Task: estimate the optB88-vdW result for AuPbSeF (space group P4/nmm).
Answer: volume of the unit cell 164.2 Å³ and number of formula units Z 2

Task: estimate the r2SCAN result for La10In3Sn3 (space group P-62m).
Answer: conventional cell volume 558.4 Å³ and number of atoms in the cell 16